Computed values

* hexagonal TaCo$_{2}$Ge in P6$_{3}$/mmc, #194: r2SCAN cell volume (8 atoms) 104.6 Å³
* orthorhombic sodium ferrite in Pna2$_{1}$, #33: PET-OMATPES (a learned potential that was trained on r2SCAN), at its own relaxed structure and not DFT's cell volume V 216.8 Å³, number of atoms in the cell 16, volume per atom 13.55 Å³
* monoclinic WTlKO$_{4}$ in C2/c, #15: r2SCAN+rVV10 unit cell volume 496.4 Å³, number of formula units Z 4
* tetragonal Al$_{7}$Ti in P4/mmm, #123: r2SCAN unit cell volume (8 atoms) 126.6 Å³
* monoclinic cesium chromium tribromide in C2/c, #15: r2SCAN+U unit cell volume (20 atoms) 665.4 Å³
* tetragonal Zn$_{4}$CdSe$_{5}$ in I$\bar{4}$m2, #119: HSE06+D3 conventional cell volume 464.8 Å³, number of formula units Z 2
* tetragonal Cd$_{2}$Cs$_{3}$I$_{2}$Br$_{5}$ in I4/mmm, #139: PBEsol cell volume V (24 atoms) 892.8 Å³
* ZrTi2VSi4 in Pmmm: PBE unit-cell volume 120.7 Å³, number of formula units Z 1
* tetragonal Ga$_{2}$PN in P$\bar{4}$m2, #115: PET-OMAD-S (machine-learned potential) cell volume V 61.41 Å³, number of formula units Z 1
* orthorhombic lead hafnate in Pbam, #55: revTPSS unit-cell volume (Z = 8) 563.2 Å³, volume per atom 14.08 Å³
* tetragonal RhBa$_{2}$H$_{5}$ in I4mm, #107: PBEsol unit cell volume 251.1 Å³, number of formula units Z 2
* triclinic Sn$_{2}$GaKS$_{6}$ in P1, #1: r2SCAN+rVV10 unit cell volume 260.3 Å³, number of atoms in the cell 10